Computed values

- HfCu$_{2}$Si$_{2}$ (space group I4/mmm): r²SCAN net moment m per formula unit 0.00 μB
- La$_{2}$ThC$_{2}$ (space group P$\bar{3}$m1): r²SCAN+rVV10 total magnetic moment per formula unit 0.00 μB
- B$_{9}$C$_{3}$N$_{8}$ (space group P$\bar{4}$m2): r²SCAN magnetic moment 0.00 μB per formula unit
- Zr$_{3}$MoN$_{6}$ (space group Ia$\bar{3}$): r²SCAN total magnetic moment 0.00 μB per formula unit
- ErSeI (space group Pmmn): vdW-DF-cx (remark: 4f moments left out) magnetic moment 0.00 μB/formula unit
- Ta2MoCo (space group Fm-3m): PBE net moment per formula unit 0.88 μB
- La$_{2}$FeAlO$_{6}$ (space group P4/mmm): SCAN (remark: another spin order may be lower) net moment per formula unit 4.47 μB
- HfCuGe$_{2}$ (space group P4/nmm): r²SCAN total spin moment per formula unit 0.00 μB
- Cr$_{3}$Au$_{7}$ (space group C2/m): HSE06 (remark: not the ground state) total spin moment per formula unit 13.48 μB
- Ta$_{5}$HgBi$_{2}$ (space group P4/mmm): r²SCAN net magnetic moment 0.00 μB/formula unit
- CaCu5-type YCu5 (space group P6/mmm): r²SCAN total magnetic moment 0.00 μB/formula unit
- Ta$_{5}$Ni$_{2}$Ge$_{3}$ (space group P1): r²SCAN magnetic moment per formula unit 0.00 μB